Computed values

[r²SCAN] Ca2Mg3In2 (space group C2/m): unit cell volume (14 atoms) = 387.1 Å³
[r²SCAN] Li3GaAl2O6 (space group C2/m): unit cell volume (Z = 2) = 198.5 Å³, volume per atom = 8.270 Å³
[PBEsol] Ni3AgZn4 (space group Cmmm): volume of the unit cell = 198.5 Å³, number of formula units Z = 2
[PBE] InN: volume of the conventional unit cell = 63.95 Å³, number of formula units Z = 2, volume per atom = 15.99 Å³
[r²SCAN+D4] Ti(SCN)2Cl2 (space group P-1): volume of the conventional unit cell (18 atoms) = 393.7 Å³
[r²SCAN] HfZr3Ti4Mn4Ru4 (space group P-43m) (remark: doubtful): unit cell volume = 249.2 Å³, number of atoms in the cell = 16
[PET-OMat-S (machine-learned potential)] D03 Fe3Si: conventional cell volume (Z = 4) = 173.7 Å³, volume per atom = 10.85 Å³
[r²SCAN] Li3Mn3Sb2 (space group Cm): conventional cell volume (Z = 2) = 271.4 Å³
[r²SCAN] PbAl2Te4 (space group Pccn): cell volume V (Z = 4) = 960.1 Å³
[r²SCAN] Hf3PtN (space group Cmcm): unit cell volume = 329.6 Å³, number of atoms in the cell = 20
[PBEsol] Sc2Ni3Cu3 (space group R32): cell volume (hexagonal axes, Z = 3) = 317.1 Å³, volume per atom = 13.21 Å³
[r²SCAN] MnFe6PtN2 (space group Fm-3m): unit cell volume = 451.6 Å³, number of formula units Z = 4
[r²SCAN] W6Mo (space group R-3): unit cell volume (hexagonal axes, 21 atoms) = 333.3 Å³
[r²SCAN] Sc8CuGa2 (space group C2/m): unit cell volume (22 atoms) = 467.7 Å³
[r²SCAN] Y2MgO (space group R-3m): volume of the conventional unit cell (hexagonal axes, Z = 3) = 257.3 Å³
[PBEsol] Sc2TaNbO8 (space group I-4): volume of the conventional unit cell = 257.2 Å³, number of formula units Z = 2